| Formula | Space group | Theory | Remark | Result |
|---|---|---|---|---|
| α-CuNaPO4 | - | r2SCAN+U | - | average spin moment m_s per Cu site including the moments it induces 1 μB |
| SrAgSe2O6 | C2/c, monoclinic | r²SCAN | - | average spin moment m_s per Ag site including the moments it induces 1 μB |
| MoMgRbF6 | Imma, orthorhombic | r2SCAN+U | - | average spin moment m_s per Mo site including the moments it induces 3 μB |
| CoSrLiF6 | P21/c, monoclinic | r2SCAN+U | - | average spin moment m_s per Co site including the moments it induces 4 μB |
| Sr2CoMnO6 | I4/mmm | r²SCAN | - | average spin moment m_s per Co site including the moments it induces 4.3 μB; average spin moment m_s per Mn site including the moments it induces 3.3 μB |
| FeB2 | P63/mmc | r²SCAN | With all its spins parallel, the crystal lies 24 meV per spin above this order in r2SCAN, which is far more than in the model. So its spins don't follow the model, and none of these values can be relied on | average spin moment m_s per Fe site including the moments it induces 0.77 μB |
| SnV6Si | Pm-3, cubic | r²SCAN | - | average spin moment m_s per V site including the moments it induces 0.23 μB |
| CoY6S4 | Cmcm, orthorhombic | r²SCAN | - | average spin moment m_s per Co site including the moments it induces 1.19 μB |
| W2MnLa2Ba2O12 | R-3m, rhombohedral | r2SCAN+U | - | average spin moment m_s per Mn site including the moments it induces 5 μB |
| Ba3HfV2O9 | C2 | r2SCAN+U | - | average spin moment m_s per V site including the moments it induces 1 μB |
| FeGd3O6 | Cmc21, orthorhombic | r2SCAN+U | - | average spin moment m_s per Fe site including the moments it induces 5 μB |
| VCuTe2 | P21/m, monoclinic | r²SCAN | - | average spin moment m_s per V site including the moments it induces 2.01 μB |
| PtNi4Ti | P6/mmm, hexagonal | r²SCAN | The state that began with all its spins parallel has moments of quite other sizes, and lies 0.61 meV per spin above this order in r2SCAN, which is far more than in the model. So its spins don't follow the model, and none of these values can be relied on | average spin moment m_s per Ni site including the moments it induces 0.40 μB |
| CoTe | P63/mmc, hexagonal | r²SCAN | With all its spins parallel, the crystal lies 9.5 meV per spin above this order in r2SCAN, which is far less than in the model. So its spins don't follow the model, and none of these values can be relied on | average spin moment m_s per Co site including the moments it induces 1.42 μB |
| RhK2Cl2F4 | I4/mmm, tetragonal | r²SCAN | - | average spin moment m_s per Rh site including the moments it induces 1 μB |
| RbK2C2O6 | R-3m, rhombohedral | r²SCAN | - | average spin moment m_s per O site including the moments it induces 0.17 μB |
| AuCuCoLa2 | Cmcm, orthorhombic | r²SCAN | - | average spin moment m_s per Co site including the moments it induces 1.03 μB |
| WSn2F8 | C2/m, monoclinic | r2SCAN+U+rVV10 | - | average spin moment m_s per W site including the moments it induces 2 μB |
| VNb3Ba4O12 | Im-3m, cubic | r²SCAN | - | average spin moment m_s per V site including the moments it induces 2 μB |
| RuCrTlO6 | P312, trigonal | r²SCAN | - | average spin moment m_s per Cr site including the moments it induces 1.83 μB; average spin moment m_s per Ru site including the moments it induces 2.64 μB |
| TaTiSr2O6 | P-1, triclinic | r2SCAN+U | - | average spin moment m_s per Ti site including the moments it induces 1 μB |
| NiVSi | Pnma, orthorhombic | r²SCAN | The state that began with all its spins parallel has moments of quite other sizes, and lies 40 meV per spin above this order in r2SCAN, which is far less than in the model. So its spins don't follow the model, and none of these values can be relied on | average spin moment m_s per V site including the moments it induces 1.58 μB |